crystal & space group & functional & remark & result \\
\hline
Si7C & P-43m, #215 & GFN1-xTB (tight binding) & - & conventional cell volume (8 atoms) 151.1 Å³ \\
LaTlS2 & R3m, #160 & DFT-r2SCAN & - & conventional cell volume (hexagonal axes, Z = 3) 355.2 Å³ \\
HfCuSn & P6_3/mmc, #194 & DFT-PBEsol & - & conventional cell volume 106.8 Å³; number of atoms in the cell 6 \\
Hg5Cd11P32 & P1, #1 & r2SCAN+rVV10 & - & conventional cell volume 1102 Å³; number of formula units Z 1 \\
Mn3Fe2Co3 & Pmm2, #25 & DFT-PBEsol & doubtful & conventional cell volume 80.37 Å³; number of atoms in the cell 8 \\
AgCu2Ga & P4/mmm, #123 & SCAN & - & conventional cell volume (Z = 1) 54.32 Å³ \\
Zr4In2BO & P-3m1, #164 & r2SCAN+rVV10 & - & conventional cell volume 148.2 Å³; number of formula units Z 1; volume per atom 18.52 Å³ \\
BaPb2MnCl8 & P2/m, #10 & r2SCAN+U+rVV10 & - & conventional cell volume (12 atoms) 359.8 Å³ \\
ZnSnSe2 & Pna21 & r2SCAN+rVV10 & - & conventional cell volume (16 atoms) 412.6 Å³ \\
K2LaReN4 & I-4, #82 & DFT-PBEsol & - & conventional cell volume (Z = 2) 318.4 Å³; volume per atom 19.90 Å³ \\
ordered AlSnSe0.5S1.5 & Fmm2, #42 & AM05 & - & conventional cell volume (32 atoms) 764.9 Å³; volume per atom 23.90 Å³ \\
In4Se5 & I4/m, #87 & DFT-r2SCAN & - & conventional cell volume 457.9 Å³; number of atoms in the cell 18 \\
Ba2TiMnO6 & Fm-3m, #225 & DFT-HSE06 & not the ground state & conventional cell volume 484.5 Å³; number of atoms in the cell 40; volume per atom 12.11 Å³ \\
TaWTi2C4 & C2/m, #12 & PET-OMat-S (machine-learned potential) & - & conventional cell volume 168.3 Å³; number of atoms in the cell 16 \\
MgP4 (magnesium tetraphosphide) & P4_12_12, #92 & r2SCAN+rVV10 & - & conventional cell volume (20 atoms) 388.4 Å³ \\
BiRhCl6 & C2, #5 & PET-MAD-S 1.6+D3(BJ) (machine-learned potential) & - & conventional cell volume 417.3 Å³; number of atoms in the cell 16 \\
Na3TaS4 (sodium tetrathiotantalate) & I-42m, #121 & r2SCAN+rVV10 & - & conventional cell volume (16 atoms) 441.3 Å³ \\
CdBiO3 & R3, #146 & SevenNet-l3i5 (machine-learned potential) & - & conventional cell volume (hexagonal axes) 454.5 Å³; number of formula units Z 6 \\
BaPt2In & P63/mmc & MACE-MPA-0 (machine-learned potential) & - & conventional cell volume 210.0 Å³; number of atoms in the cell 8; volume per atom 26.25 Å³ \\
La4Ni3O10 & Cmce & DFT-HSE06 & - & conventional cell volume (68 atoms) 828.9 Å³; volume per atom 12.19 Å³ \\
BaGdFe2O5 & Pmma & r2SCAN+U & - & conventional cell volume 238.1 Å³; number of formula units Z 2 \\
Mn16TeO31 & Cm, #8 & r2SCAN+U & - & conventional cell volume (Z = 2) 963.8 Å³ \\
Li3YAs2 & P-3m1, #164 & LC-ωPBE & - & conventional cell volume 102.1 Å³; number of atoms in the cell 6 \\
NaAsTe2 & R-3m, #166 & DFT-r2SCAN & - & conventional cell volume (hexagonal axes, 12 atoms) 344.5 Å³ \\